DFT results

## PdInBi in P63mc, hexagonal
PET-OMat-S (machine-learned potential) results
remark: without LO-TO splitting
highest Γ-point phonon frequency: 146 1/cm

## MgScPt in Cmcm, orthorhombic, -4.5% (001) biaxial strain, out-of-plane dimension fixed
DFT-HSE06 results
remark: without LO-TO splitting
highest Γ-point phonon frequency: 408 1/cm

## In4AgAl3 in P4/mmm, tetragonal
DFT-HSE06 results
remark: without LO-TO splitting
highest Γ-point phonon frequency: 209 1/cm

## Cu2HgSiS2Se2 in Fmm2, orthorhombic
PET-OMAD-S (machine-learned potential) results
remark: without LO-TO splitting
highest Γ-point phonon frequency: 458 1/cm

## TiZnCd2In3 in C2/m, monoclinic
MACE-MPA-0 (machine-learned potential) results
remark: without LO-TO splitting
highest Γ-point phonon frequency: 187 1/cm

## K3LuTa2O8 in P-3m1, trigonal
DFT-PBEsol results
remark: without LO-TO splitting
highest Γ-point phonon frequency: 907 1/cm

## FeIr7 in Fm-3m, cubic
DFT-PBEsol results
remark: not the ground state; without LO-TO splitting
highest Γ-point phonon frequency: 213 1/cm

## Fe3Ga in Immm, orthorhombic, +2% axial strain in the [010] direction
DFT-PBEsol results
remark: without LO-TO splitting
highest Γ-point phonon frequency: 303 1/cm